Calculated properties

r²SCAN run on NiMnSe2 (space group P-3m1) finished: mean Bader basin volume (Ni) = 11.4 Å³, mean Bader basin volume (Mn) = 11.6 Å³, mean Bader basin volume (Se) = 24.1 Å³
r²SCAN run on MnPd2Au9 (space group P4/mmm) finished: mean Bader basin volume (Mn) = 11.0 Å³, mean Bader basin volume (Pd) = 15.4 Å³, mean Bader basin volume (Au) = 17.9 Å³
r²SCAN run on Ba3Rh7P2 (space group R-3m) finished: mean Bader basin volume (Ba) = 23.1 Å³, mean Bader basin volume (Rh) = 19.6 Å³, mean Bader basin volume (P) = 12.1 Å³
r²SCAN run on Sr2Mg5Zn5 (space group Pmmm) finished: mean Bader basin volume (Sr) = 21.8 Å³, mean Bader basin volume (Mg) = 11.2 Å³, mean Bader basin volume (Zn) = 33.3 Å³
r²SCAN+rVV10 run on KLaMgBr6 (space group P-31c) finished: mean Bader basin volume (K) = 22.1 Å³, mean Bader basin volume (La) = 21.9 Å³, mean Bader basin volume (Mg) = 6.0 Å³, mean Bader basin volume (Br) = 42.8 Å³
r²SCAN run on V₂TiN (space group P4/nmm) finished: mean Bader basin volume (Ti) = 8.7 Å³, mean Bader basin volume (V) = 13.6 Å³, mean Bader basin volume (N) = 11.1 Å³
r²SCAN run on VRuRh4 (space group Cmmm) finished: mean Bader basin volume (V) = 8.9 Å³, mean Bader basin volume (Ru) = 14.2 Å³, mean Bader basin volume (Rh) = 14.5 Å³
r²SCAN run on Nb₂Ti₅ (space group C2/c) finished: mean Bader basin volume (Ti) = 15.0 Å³, mean Bader basin volume (Nb) = 23.9 Å³
r²SCAN run on Ga₃Cu₂Mg (space group Immm) finished: mean Bader basin volume (Mg) = 6.0 Å³, mean Bader basin volume (Cu) = 17.1 Å³, mean Bader basin volume (Ga) = 17.6 Å³
r²SCAN run on Au4In3Sn (space group I4/mmm) finished: mean Bader basin volume (Au) = 26.4 Å³, mean Bader basin volume (In) = 19.1 Å³, mean Bader basin volume (Sn) = 20.6 Å³
r²SCAN run on RbCuPu2S4 (space group Cmcm) finished: mean Bader basin volume (Rb) = 26.2 Å³, mean Bader basin volume (Cu) = 13.7 Å³, mean Bader basin volume (Pu) = 20.7 Å³, mean Bader basin volume (S) = 28.9 Å³
r²SCAN+rVV10 run on Ba2CuAu3Sb4 (space group P-4m2) finished: mean Bader basin volume (Ba) = 26.7 Å³, mean Bader basin volume (Cu) = 17.3 Å³, mean Bader basin volume (Au) = 26.1 Å³, mean Bader basin volume (Sb) = 27.1 Å³
r²SCAN run on YbS₂ (space group P1̄) finished: mean Bader basin volume (Yb) = 15.1 Å³, mean Bader basin volume (S) = 24.3 Å³
r²SCAN run on CuMnBaAs₂ (space group I4̄m2) finished: mean Bader basin volume (Ba) = 26.9 Å³, mean Bader basin volume (Mn) = 13.3 Å³, mean Bader basin volume (Cu) = 14.8 Å³, mean Bader basin volume (As) = 27.8 Å³
r²SCAN+rVV10 run on Ag₂Na₃Br₅ (space group I4/mmm) finished: mean Bader basin volume (Na) = 9.2 Å³, mean Bader basin volume (Ag) = 20.4 Å³, mean Bader basin volume (Br) = 35.5 Å³
r²SCAN run on Ga₅Pd₃Ba₂ (space group Ibam) finished: mean Bader basin volume (Ba) = 25.1 Å³, mean Bader basin volume (Pd) = 23.1 Å³, mean Bader basin volume (Ga) = 19.0 Å³